First-principles data

compound  symmetry  functional  lattice thermal conductivity at 300 K by Slack's formula [W/(m K)]
PoSe2  P-3m1  Slack's formula on r2SCAN+D3's elastic constants  3.6